Crystal & Space group & Case & Functional & Cubic anharmonicity of the forces at classical thermal amplitudes as a percentage of the harmonic term & Four-phonon percentage of the total scattering rate of heat-carrying phonons & Tunnelling contribution as a percentage of thermal conductivity \\
\hline
KZnBe3F9 & P-6c2 & at 300 K & r2SCAN & 20 & 22 & 40 \\